Simulation summary

Calculations on Y2Ir5P2 (space group P4/mmm) with r2SCAN yield a formation enthalpy of -0.97 eV/atom.
Calculations on C4H7O2N (space group P21) with r2SCAN+rVV10 yield a formation enthalpy of -0.37 eV/atom.
Calculations on Pd$_3$Au$_7$ (space group C2/m) with r2SCAN yield a formation enthalpy of -0.10 eV/atom.
With r2SCAN, we obtain for Hf5ZrN6 (space group C2/m) a formation enthalpy of -1.93 eV/atom.
With LDA, we obtain for LuInNb$_2$O$_8$ (space group Cm) (remark: doubtful: it includes the strain energy of another functional's geometry) a formation enthalpy of -3.01 eV/atom.
With r2SCAN, we obtain for half-Heusler TaPtGa a formation enthalpy of -0.69 eV/atom.
With r2SCAN, we obtain for FeTeSe (space group Pmn2$_1$) a formation enthalpy of -0.16 eV/atom.
With r2SCAN, we obtain for CaLaCu$_2$ (space group Fm$\bar{3}$m) a formation enthalpy of -0.10 eV/atom.
With MS2, we obtain for Na$_7$Co$_2$O$_6$ (space group C2/c) a formation enthalpy of -1.28 eV/atom.
With SOGGA, we obtain for Fe$_9$Se$_7$S (space group F$\bar{4}$3m) (remark: doubtful: it includes the strain energy of another functional's geometry) a formation enthalpy of -0.23 eV/atom.
With r2SCAN, we obtain for RhNiP (space group P4/nmm) a formation enthalpy of -0.71 eV/atom.
Calculations on Fe2Pt3Ni3 (space group Cm) with PBEsol yield a formation enthalpy of -0.04 eV/atom.
With r2SCAN, we obtain for TaNiRuZn (space group F$\bar{4}$3m) a formation enthalpy of -0.29 eV/atom.
With r2SCAN+U, we obtain for AcNiRuO$_6$ (space group P312) a formation enthalpy of -1.83 eV/atom.
With PBEsol, we obtain for NbNiCuAl (space group P63mc) a formation enthalpy of -0.30 eV/atom.
Calculations on Mg$_7$TiH$_{16}$ (space group Fm$\bar{3}$m) with r2SCAN yield a formation enthalpy of -0.22 eV/atom.
With r2SCAN, we obtain for erbium monosilicide (ErSi) (space group Pnma) a formation enthalpy of -0.90 eV/atom.
With r2SCAN+U, we obtain for FeCrO$_3$ (space group R$\bar{3}$) a formation enthalpy of -2.03 eV/atom.
Calculations on Mn3Fe3Co2Ni4 (space group P4/mmm) with r2SCAN yield a formation enthalpy of -0.21 eV/atom.
With r2SCAN+rVV10, we obtain for LaAcCuSe4 (space group P21/m) a formation enthalpy of -1.77 eV/atom.
Calculations on NbCuGe (space group P4/nmm) with r2SCAN yield a formation enthalpy of -0.35 eV/atom.
Calculations on Al$_2$S$_2$Te (space group I4$_1$md) with PET-OMAD-S+D3(BJ) (machine-learned potential) yield a formation enthalpy of -0.88 eV/atom.
With PET-OMAD-S (machine-learned potential), we obtain for Nb2PtPd3 (space group Pmm2) a formation enthalpy of -0.54 eV/atom.
Calculations on CdPo (space group F-43m) with r2SCAN yield a formation enthalpy of -0.36 eV/atom.